First-principles data

| formula | space group | functional | remark | magnetic moment per formula unit [μB] |
|---|---|---|---|---|
| trigonal WVS4 | P-3m1, no. 164 | PBE+D3(BJ) | another spin order may be lower | 0.76 |
| Ir2MnTe6 | C2/m | HSE06 hybrid DFT | - | 3.33 |